We ran strained cells' levels (r²SCAN, without spin-orbit coupling) on ordered ZnTe₀.₈S₀.₂ [I4̄, tetragonal] (temperature: 600, bands: hse06, carriers: electrons, doping: 19) and found that its electron DP constant is 7.1 eV.
When CsInSb₃As [P1, triclinic] (temperature: 600, bands: hse06, carriers: electrons, doping: 19) is calculated with strained cells' levels (r²SCAN, without spin-orbit coupling), the electron DP constant is 1.8 eV.